CaCuP4O12 (C2/c, No. 15) by r2SCAN meta-GGA => largest altermagnetic band splitting 0.04 eV, mean altermagnetic band splitting 0.010 eV, stabilization energy of the best altermagnetic state over the best non-altermagnetic state 0.0 meV per magnetic atom
BaFe2O4 (I4_1/a, No. 88) by r2SCAN meta-GGA => largest altermagnetic band splitting 0.80 eV, mean altermagnetic band splitting 0.284 eV, stabilization energy of the best altermagnetic state over the best non-altermagnetic state 20.3 meV per magnetic atom
CoPd2F6 (P4_2/mnm, No. 136) by r²SCAN+U => largest altermagnetic band splitting 0.20 eV, mean altermagnetic band splitting 0.036 eV, stabilization energy of the best altermagnetic state over the best non-altermagnetic state 10.6 meV per magnetic atom